Calculated properties

compound & symmetry & functional & remark & net magnetic moment [μB/formula unit] \\
\hline
Mg(SO₃F)₂·2H₂O & P1̄ & r2SCAN+rVV10 & - & 0.00 \\
vanadium dioxide (VO₂) & I4₁/amd & PBEsol & another spin order may be lower & 0.99 \\